DFT results

r²SCAN predicts that Sc2Zr3Ru2 (C2/m) has an orbital-resolved DOS at EF for Sc 3d (eV⁻¹ per Sc atom) of 1.10, an orbital-resolved DOS at EF for Zr 4d (eV⁻¹ per Zr atom) of 0.92 and an orbital-resolved DOS at EF for Ru 4d (eV⁻¹ per Ru atom) of 0.39. r²SCAN predicts that Y2ScPt2In3 (Amm2) has an orbital-resolved DOS at EF for Y 4d (eV⁻¹ per Y atom) of 0.69, an orbital-resolved DOS at EF for Sc 3d (eV⁻¹ per Sc atom) of 0.80, an orbital-resolved DOS at EF for Pt 5d (eV⁻¹ per Pt atom) of 0.13, an orbital-resolved DOS at EF for In 5s (eV⁻¹ per In atom) of 0.033 and an orbital-resolved DOS at EF for In 5p (eV⁻¹ per In atom) of 0.42. r2SCAN+rVV10 gives La2AgSb (P4/mmm) an orbital-resolved DOS at EF for La 5d (eV⁻¹ per La atom) of 0.98, an orbital-resolved DOS at EF for La 4f (eV⁻¹ per La atom) of 0.10, an orbital-resolved DOS at EF for Ag 4d (eV⁻¹ per Ag atom) of 0.047, an orbital-resolved DOS at EF for Sb 5s (eV⁻¹ per Sb atom) of 0.010 and an orbital-resolved DOS at EF for Sb 5p (eV⁻¹ per Sb atom) of 0.14. r²SCAN gives NbVGaC (P63mc) an orbital-resolved DOS at EF for Nb 4d (eV⁻¹ per Nb atom) of 0.60, an orbital-resolved DOS at EF for V 3d (eV⁻¹ per V atom) of 1.35, an orbital-resolved DOS at EF for Ga 4s (eV⁻¹ per Ga atom) of 0.003, an orbital-resolved DOS at EF for Ga 4p (eV⁻¹ per Ga atom) of 0.15 and an orbital-resolved DOS at EF for C 2p (eV⁻¹ per C atom) of 0.055. r²SCAN predicts that Hf2Ta3Ga4 (P21/c) has an orbital-resolved DOS at EF for Hf 5d (eV⁻¹ per Hf atom) of 0.67, an orbital-resolved DOS at EF for Ta 5d (eV⁻¹ per Ta atom) of 0.77, an orbital-resolved DOS at EF for Ga 4s (eV⁻¹ per Ga atom) of 0.009 and an orbital-resolved DOS at EF for Ga 4p (eV⁻¹ per Ga atom) of 0.12. r²SCAN gives Zr4FePd (P4/mcc) an orbital-resolved DOS at EF for Zr 4d (eV⁻¹ per Zr atom) of 1.17, an orbital-resolved DOS at EF for Fe 3d (eV⁻¹ per Fe atom) of 0.81 and an orbital-resolved DOS at EF for Pd 4d (eV⁻¹ per Pd atom) of 0.18. r²SCAN predicts that V2Co2Ir2ZnAl (P-4m2) has an orbital-resolved DOS at EF for V 3d (eV⁻¹ per V atom) of 1.46, an orbital-resolved DOS at EF for Co 3d (eV⁻¹ per Co atom) of 0.69, an orbital-resolved DOS at EF for Ir 5d (eV⁻¹ per Ir atom) of 0.35, an orbital-resolved DOS at EF for Zn 3d (eV⁻¹ per Zn atom) of 0.016 and an orbital-resolved DOS at EF for Al 3p (eV⁻¹ per Al atom) of 0.24. r²SCAN predicts that YbRhAl (Pnma) has an orbital-resolved DOS at EF for Yb 5d (eV⁻¹ per Yb atom) of 0.37, an orbital-resolved DOS at EF for Yb 4f (eV⁻¹ per Yb atom) of 1.19, an orbital-resolved DOS at EF for Rh 4d (eV⁻¹ per Rh atom) of 0.42 and an orbital-resolved DOS at EF for Al 3p (eV⁻¹ per Al atom) of 0.44. r²SCAN predicts that LaIr6Ge4 (P-6m2) has an orbital-resolved DOS at EF for La 5d (eV⁻¹ per La atom) of 0.20, an orbital-resolved DOS at EF for La 4f (eV⁻¹ per La atom) of 0.040, an orbital-resolved DOS at EF for Ir 5d (eV⁻¹ per Ir atom) of 0.43, an orbital-resolved DOS at EF for Ge 4s (eV⁻¹ per Ge atom) of 0.026 and an orbital-resolved DOS at EF for Ge 4p (eV⁻¹ per Ge atom) of 0.095. r²SCAN predicts that Pd2PtAu (R-3m) has an orbital-resolved DOS at EF for Pd 4d (eV⁻¹ per Pd atom) of 1.25, an orbital-resolved DOS at EF for Pt 5d (eV⁻¹ per Pt atom) of 1.48 and an orbital-resolved DOS at EF for Au 5d (eV⁻¹ per Au atom) of 0.18. r²SCAN predicts that V3CoN (Cmcm) has an orbital-resolved DOS at EF for V 3d (eV⁻¹ per V atom) of 0.82, an orbital-resolved DOS at EF for Co 3d (eV⁻¹ per Co atom) of 0.44 and an orbital-resolved DOS at EF for N 2p (eV⁻¹ per N atom) of 0.039. r²SCAN predicts that ZnIn14Ga (Cmmm) has an orbital-resolved DOS at EF for Zn 3d (eV⁻¹ per Zn atom) of 0.007, an orbital-resolved DOS at EF for In 5s (eV⁻¹ per In atom) of 0.14, an orbital-resolved DOS at EF for In 5p (eV⁻¹ per In atom) of 0.31, an orbital-resolved DOS at EF for Ga 4s (eV⁻¹ per Ga atom) of 0.14 and an orbital-resolved DOS at EF for Ga 4p (eV⁻¹ per Ga atom) of 0.34. r2SCAN+rVV10 gives SnSb3Te6 (Cm) an orbital-resolved DOS at EF for Sn 5s (eV⁻¹ per Sn atom) of 0.43, an orbital-resolved DOS at EF for Sn 5p (eV⁻¹ per Sn atom) of 0.078, an orbital-resolved DOS at EF for Sb 5s (eV⁻¹ per Sb atom) of 0.056, an orbital-resolved DOS at EF for Sb 5p (eV⁻¹ per Sb atom) of 0.077, an orbital-resolved DOS at EF for Te 5s (eV⁻¹ per Te atom) of 0.006 and an orbital-resolved DOS at EF for Te 5p (eV⁻¹ per Te atom) of 0.35. r²SCAN predicts that Ag2Nb3AsS6 (Amm2) has an orbital-resolved DOS at EF for Ag 4d (eV⁻¹ per Ag atom) of 0.25, an orbital-resolved DOS at EF for Nb 4d (eV⁻¹ per Nb atom) of 1.09, an orbital-resolved DOS at EF for As 4s (eV⁻¹ per As atom) of 0.027, an orbital-resolved DOS at EF for As 4p (eV⁻¹ per As atom) of 1.52 and an orbital-resolved DOS at EF for S 3p (eV⁻¹ per S atom) of 0.20. r²SCAN predicts that Y2Zr4In3N3 (C2/c) has an orbital-resolved DOS at EF for Y 4d (eV⁻¹ per Y atom) of 0.38, an orbital-resolved DOS at EF for Zr 4d (eV⁻¹ per Zr atom) of 0.47, an orbital-resolved DOS at EF for In 5s (eV⁻¹ per In atom) of 0.034, an orbital-resolved DOS at EF for In 5p (eV⁻¹ per In atom) of 0.17 and an orbital-resolved DOS at EF for N 2p (eV⁻¹ per N atom) of 0.050. r²SCAN predicts that La2Rh4Sn3Sb (P-4m2) has an orbital-resolved DOS at EF for La 5d (eV⁻¹ per La atom) of 0.71, an orbital-resolved DOS at EF for La 4f (eV⁻¹ per La atom) of 0.076, an orbital-resolved DOS at EF for Rh 4d (eV⁻¹ per Rh atom) of 0.49, an orbital-resolved DOS at EF for Sn 5s (eV⁻¹ per Sn atom) of 0.038, an orbital-resolved DOS at EF for Sn 5p (eV⁻¹ per Sn atom) of 0.42 and an orbital-resolved DOS at EF for Sb 5s (eV⁻¹ per Sb atom) of 0.017. r²SCAN gives Ba3O2F (Immm) an orbital-resolved DOS at EF for Ba 5d (eV⁻¹ per Ba atom) of 0.48, an orbital-resolved DOS at EF for O 2p (eV⁻¹ per O atom) of 0.022 and an orbital-resolved DOS at EF for F 2p (eV⁻¹ per F atom) of 0.013. r²SCAN predicts that EuRu2Si2 (I4/mmm) has an orbital-resolved DOS at EF for Eu 5d (eV⁻¹ per Eu atom) of 0.39, an orbital-resolved DOS at EF for Eu 4f (eV⁻¹ per Eu atom) of 1.38, an orbital-resolved DOS at EF for Ru 4d (eV⁻¹ per Ru atom) of 0.50 and an orbital-resolved DOS at EF for Si 3p (eV⁻¹ per Si atom) of 0.19. r2SCAN+rVV10 gives PtPS4 (P-1) an orbital-resolved DOS at EF for Pt 5d (eV⁻¹ per Pt atom) of 1.04, an orbital-resolved DOS at EF for P 3p (eV⁻¹ per P atom) of 0.041 and an orbital-resolved DOS at EF for S 3p (eV⁻¹ per S atom) of 0.60. r²SCAN gives Ca3Cu2In4 (C2/m) an orbital-resolved DOS at EF for Ca 3d (eV⁻¹ per Ca atom) of 0.34, an orbital-resolved DOS at EF for Cu 3d (eV⁻¹ per Cu atom) of 0.088, an orbital-resolved DOS at EF for In 5s (eV⁻¹ per In atom) of 0.027 and an orbital-resolved DOS at EF for In 5p (eV⁻¹ per In atom) of 0.51. r²SCAN predicts that Y2Ni2Pt5Cu (P4/mbm) has an orbital-resolved DOS at EF for Y 4d (eV⁻¹ per Y atom) of 0.25, an orbital-resolved DOS at EF for Ni 3d (eV⁻¹ per Ni atom) of 0.79, an orbital-resolved DOS at EF for Pt 5d (eV⁻¹ per Pt atom) of 0.38 and an orbital-resolved DOS at EF for Cu 3d (eV⁻¹ per Cu atom) of 0.13. r²SCAN gives ScRuCuAl (Pmmm) an orbital-resolved DOS at EF for Sc 3d (eV⁻¹ per Sc atom) of 0.49, an orbital-resolved DOS at EF for Ru 4d (eV⁻¹ per Ru atom) of 0.54, an orbital-resolved DOS at EF for Cu 3d (eV⁻¹ per Cu atom) of 0.12 and an orbital-resolved DOS at EF for Al 3p (eV⁻¹ per Al atom) of 0.29. r²SCAN predicts that La3In2Ga2 (C2/m) has an orbital-resolved DOS at EF for La 5d (eV⁻¹ per La atom) of 0.95, an orbital-resolved DOS at EF for La 4f (eV⁻¹ per La atom) of 0.064, an orbital-resolved DOS at EF for In 5s (eV⁻¹ per In atom) of 0.018, an orbital-resolved DOS at EF for In 5p (eV⁻¹ per In atom) of 0.36, an orbital-resolved DOS at EF for Ga 4s (eV⁻¹ per Ga atom) of 0.018 and an orbital-resolved DOS at EF for Ga 4p (eV⁻¹ per Ga atom) of 0.21. r²SCAN gives MnRhAs2 (P-3m1) an orbital-resolved DOS at EF for Mn 3d (eV⁻¹ per Mn atom) of 0.23, an orbital-resolved DOS at EF for Rh 4d (eV⁻¹ per Rh atom) of 0.32, an orbital-resolved DOS at EF for As 4s (eV⁻¹ per As atom) of 0.040 and an orbital-resolved DOS at EF for As 4p (eV⁻¹ per As atom) of 0.34.